First-principles data

Cs₅KTi₂O₇ (space group Pc) was studied in Boltzmann equation in r2SCAN, where its r2SCAN BTE mode-averaged phonon linewidth normalized by frequency at room temperature equals 17.75 %.
Within HISS, Ba₂Sc₂P₂O (space group I4/mmm) is found to have a computed E_gap of 0.00 eV.